Calculated properties

## tetragonal Ga2TeS2 in I41md, #109
r²SCAN+rVV10 and r²SCAN results
remark: signs depend on the cell's orientation
piezoelectric stress coefficient e15: -0.02 C m⁻²
piezoelectric stress coefficient e31: -0.10 C m⁻²
piezoelectric stress coefficient e33: 0.10 C m⁻²

## monoclinic Ba3ScInN4 in P21/m, #11
r²SCAN+rVV10 results
volume: 22.4 Å^3/atom

## HfZrO4 in Pc, #7, La–Al defect pair (La_{Hf}–Al_{Hf}), ordered arrangement of the alloy atoms
r2SCAN meta-GGA results
metastable double acceptor level (2−/1−) above Ev: 0.63 eV

## trigonal Ge3Te2Se in P3m1, #156, at 300 kelvin
r²SCAN+rVV10 results
κ_lat (a axis): 2.4 W/m·K
lattice thermal conductivity along [010]: 2.4 W/m·K
lattice thermal conductivity along the c axis: 1.2 W/m·K

## Sc4Co2Pd5Sn4 in P-42m
r2SCAN meta-GGA results
theoretical VBM–CBM gap: 0.00 eV

## orthorhombic AgTa3O8 in Ibam, #72
r2SCAN meta-GGA results
Ta–O nearest-neighbor distance: 1.93 angstrom
Ag–O nearest-neighbor distance: 2.54 angstrom

## Hf3CrCo8 in R3m
r²SCAN + spin-orbit coupling results
orbital moment of Cr for c-axis magnetisation: -0.035 μ_B
orbital moment μL of Cr for spins parallel to the a axis: -0.034 μ_B

## hexagonal SrMgIn in P-62m, #189
r2SCAN meta-GGA results
net spin moment: 0.00 Bohr magnetons per atom

## triclinic SnBSe3 in P1, #1
r²SCAN+rVV10 results
elastic constant C44: 8.8 GPa
elastic constant C55: 17.0 GPa
elastic constant C66: 15.4 GPa
elastic constant C14: -2.8 GPa
elastic constant C15: 3.9 GPa
elastic constant C16: 13.7 GPa

## orthorhombic MnPd4Cu3Ni in Fmm2, #42, P = 6 GPa
r2SCAN meta-GGA results
near-Fermi-level density of states (DOS, window half-width ≈ 0.2 eV): 0.451 states/eV per atom
spin polarization near EF: -35.31 %
maximum local spin moment: 3.957 μ_B

## monoclinic Zn3(BO3)2
r2SCAN meta-GGA results
elastic constant C11: 77.9 GPa
elastic constant C12: 70.1 GPa
elastic constant C13: 73.9 GPa
elastic constant C22: 232 GPa
elastic constant C23: 118 GPa
elastic constant C33: 239 GPa

## Ag5Zn6Ga in Immm
r2SCAN meta-GGA results
PDOS(EF) of silver 4d orbitals per eV per atom of Ag: 0.033
PDOS(EF) of zinc 3d orbitals per eV per atom of Zn: 0.005
PDOS(EF) of gallium 4s orbitals per eV per atom of Ga: 0.078
PDOS(EF) of gallium 4p orbitals per eV per atom of Ga: 0.38

## tetragonal TaNi14Cu in P4/mmm, #123
r2SCAN meta-GGA results
enthalpy of formation: -0.03 eV atom⁻¹

## tetragonal AgIn3Sb2Te2 in P-4m2, #115
r²SCAN+rVV10 results
silver phonon band centre: 79 1/cm
indium phonon band centre: 113 1/cm
antimony phonon band centre: 123 1/cm
tellurium phonon band centre: 106 1/cm

## trigonal Ti8Al4CN3 in P-3m1, #164
r2SCAN meta-GGA results
real part of the dielectric function at 633 nm: 6.5
imaginary part of the dielectric function at 633 nm: 15

## cubic Ti2C
r2SCAN meta-GGA results
volume: 13.3 Å^3/atom

## orthorhombic In3SbS2 in Pmn21, #31, Mössbauer hyperfine parameters of 121Sb
r²SCAN+rVV10 results
isomer shift at Sb nuclei (InSb standard): -0.56 mm/s
e²qQ for Sb: -5.71 mm/s
electric field gradient (EFG) Vzz at antimony nuclei: 13.0 ×10²¹ V/m²
EFG asymmetry parameter η at the Sb site: 0.00

## Cu2ZnF8 in P21/c
r2SCAN meta-GGA results
one-dimensional rms displacement of Cu atoms at 298 K: 0.101 angstrom
one-dimensional rms displacement of Zn atoms at 298 K: 0.104 angstrom
one-dimensional rms displacement of F atoms at 298 K: 0.135 angstrom

## rhombohedral TlAtO3 in R3m, #160
r2SCAN meta-GGA results
enthalpy of formation: -0.55 eV atom⁻¹

## Cu2ZnIn2Se5 in Cm
HSE06 hybrid DFT results
theoretical VBM–CBM gap: 0.75 eV

## tetragonal Ca4Mn4Sn3Ge in I4mm, #107
MACE-MPA-0 (machine-learned potential) results
remark: not the ground state
Hill shear modulus: 22.73 GPa
Hill Young's modulus EH: 57.42 GPa
C11: 72.15 GPa
C12: 22.75 GPa
C13: 29.17 GPa
C33: 57.81 GPa

## triclinic C6H6CdINO3 in P-1, #2
r²SCAN+rVV10 results
electric field gradient (EFG) Vzz at iodine nuclei: -16.7 ×10²¹ V/m²
EFG asymmetry parameter η at the I site: 0.69
magnitude of the I quadrupole coupling constant: 278 MHz
highest ν_NQR(I): 77.3 MHz

## amorphous Sb50Ge19Se31
r²SCAN with HSE06's shift results
remark: a learned potential made the glass
refractive index at 1550 nm: 4.887

## rhombohedral NiSe in R-3m, #166
r²SCAN+rVV10 results
enthalpy of formation: -0.29 eV atom⁻¹
measured: NiSe (phase not stated): formation enthalpy -14.1 kcal/mol (298 K)